Simulation summary

Task: estimate the DFT (r2SCAN) result for La3Ga4Ge4 [Immm].
Answer: wavelength (dip in reflectance) 450 nm and reflectance (dip in reflectance) 51 %

Q: What does DFT (r2SCAN) give for Au$_{8}$Zn [I4/mmm, No. 139]?
A: The wavelength (dip in reflectance) is 460 nm and the reflectance (dip in reflectance) is 38 %.